## V6Au2CN (P4/mmm)
r²SCAN results
unit cell volume (Z = 1): 128.2 Å³
volume per atom: 12.82 Å³

## GeRh3 (Pm-3m, cubic)
GGA-PBE results
unit cell volume (4 atoms): 56.80 Å³

## AlHf2N MAX phase
r²SCAN results
unit cell volume (Z = 2): 125.0 Å³

## ordered Ga0.25Al0.75P0.25Sb0.25As0.5 (Pm, monoclinic)
GFN1-xTB (tight binding) results
unit cell volume (8 atoms): 182.9 Å³

## F3NZn3 (Pm-3m, cubic)
r²SCAN results
unit cell volume (7 atoms): 76.30 Å³

## AgInSn (P2/m, monoclinic)
GGA-PBEsol results
unit cell volume (6 atoms): 134.7 Å³

## HfTi4C2N3 (R3m)
PET-OMat-S (machine-learned potential) results
unit cell volume (hexagonal axes): 309.8 Å³
number of formula units Z: 3

## α-GeTe (R3m)
optB86b-vdW results
unit cell volume (hexagonal axes, Z = 3): 164.2 Å³
volume per atom: 27.36 Å³

## CuS2Sc (R-3m, rhombohedral)
HSE results
unit cell volume (hexagonal axes, Z = 3): 263.6 Å³

## Hg2Mg3S6Zn (P3m1, trigonal)
PBE+D4 results
unit cell volume: 281.5 Å³
number of atoms in the cell: 12

## rock-salt CPa
SevenNet-l3i5 (machine-learned potential) results
unit cell volume (8 atoms): 131.7 Å³

## LiGaSe2 (Pna21)
HSE results
unit cell volume (Z = 4): 375.8 Å³

## Ge3NiPt5 (Amm2, orthorhombic)
SevenNet-l3i5 (machine-learned potential) results
unit cell volume (18 atoms): 275.3 Å³
volume per atom: 15.30 Å³

## Pb3Te4Y (Cmmm, orthorhombic)
HSE results
unit cell volume (16 atoms): 543.8 Å³

## Al2AsGaN2 (P2_1, monoclinic)
PET-OMat-S (machine-learned potential) results
unit cell volume (12 atoms): 170.2 Å³

## AlBe2SiTh2 (P-6m2, hexagonal)
r²SCAN results
unit cell volume (6 atoms): 120.3 Å³

## AlBi2O6Ti (Amm2, orthorhombic)
MACE-MPA-0 (machine-learned potential) results
unit cell volume: 251.8 Å³
number of formula units Z: 2
volume per atom: 12.59 Å³

## Au5Mn (Amm2, orthorhombic)
GGA-PBEsol results
remark: not the ground state
unit cell volume (Z = 2): 199.8 Å³

## ordered Sn0.5Ge0.5RuSe (Pm, monoclinic)
r2SCAN+rVV10 results
unit cell volume (6 atoms): 110.3 Å³
volume per atom: 18.38 Å³

## Li6TeS2 (P3112)
HSE results
unit cell volume: 474.1 Å³
number of formula units Z: 3

## FeSi-type RuSi
GGA-PBEsol results
unit cell volume (Z = 4): 104.5 Å³
volume per atom: 13.07 Å³

## Ni3Si (Pm-3m)
GGA-PBEsol results
unit cell volume (4 atoms): 41.46 Å³

## LiAgSnSbAs (Pmm2)
PBE+D3 results
unit cell volume: 126.5 Å³
number of formula units Z: 1
volume per atom: 25.30 Å³

## Sr2RhIr3Ge4 (P-4m2)
r²SCAN results
unit cell volume: 187.9 Å³
number of formula units Z: 1
volume per atom: 18.79 Å³

## MgTe2Zn (P3m1, trigonal)
AM05 results
unit cell volume: 123.5 Å³
number of formula units Z: 1

## In2Nb5Ti (I4/mmm, tetragonal)
mBEEF results
unit cell volume (Z = 2): 292.7 Å³

## MgZnSn2O6 (R3)
rigid-ion Morse (force field) results
unit cell volume (hexagonal axes): 340.1 Å³
number of formula units Z: 3

## Pt2Se (P-1, triclinic)
r2SCAN+rVV10 results
unit cell volume (24 atoms): 423.4 Å³
volume per atom: 17.64 Å³

## 2H-CSi (P6_3mc, hexagonal)
MACE-MPA-0+D3(BJ) (machine-learned potential) results
unit cell volume: 41.61 Å³
number of formula units Z: 2
volume per atom: 10.40 Å³

## Ge3P4 (P-43m)
r²SCAN results
unit cell volume: 142.9 Å³
number of formula units Z: 1

## Al2Ga5InSe8 (P3m1, trigonal)
SevenNet-l3i5+D3(BJ) (machine-learned potential) results
unit cell volume: 403.7 Å³
number of formula units Z: 1

## BiO6Re2 (C2/c, monoclinic)
r2SCAN+rVV10 results
unit cell volume (36 atoms): 433.4 Å³
volume per atom: 12.04 Å³